Computed values

EAM (force field) predicts that PdAg2 [Immm, orthorhombic] has a unit cell volume of 96.58 Å³ and a number of formula units Z of 2.
r2SCAN gives CrFe2S4 [Cm, monoclinic] (remark: doubtful: the cells may be in different spin or electronic states, so their differences needn't come from the stated change) a volume of the unit cell (14 atoms) of 231.9 Å³.
PBE gives BaIrSi3 [I4mm] a volume of the conventional unit cell (Z = 2) of 195.3 Å³.
rev-vdW-DF2 predicts that WReSe4 [P-6m2, hexagonal] has a unit-cell volume of 122.2 Å³ and a number of atoms in the cell of 6.
r2SCAN predicts that Ba2BiZnO6 [Fm-3m, cubic] has a unit-cell volume (Z = 4) of 574.4 Å³.
sX-LDA predicts that RbLaS2 [R-3m] has a cell volume V (hexagonal axes, Z = 3) of 353.3 Å³.
PBE gives FeNi6Al [P4/mmm, tetragonal] a unit cell volume (Z = 1) of 89.76 Å³.
BLYP predicts that PtF4 [I41md, tetragonal] has a cell volume V (Z = 4) of 281.9 Å³ and a volume per atom of 14.10 Å³.
PBEsol predicts that AlBP2 [R3m, rhombohedral] has a cell volume (hexagonal axes, 12 atoms) of 190.4 Å³.
r2SCAN+rVV10 predicts that Sr2F5 [Ibam, orthorhombic] has a unit cell volume of 385.3 Å³ and a number of atoms in the cell of 28.
PBE gives Cd3ZnSe3S [Pm, monoclinic] a cell volume of 216.8 Å³ and a number of atoms in the cell of 8.
PBEsol predicts that AuAg [Pmmn, orthorhombic] has a cell volume of 67.34 Å³, a number of atoms in the cell of 4 and a volume per atom of 16.83 Å³.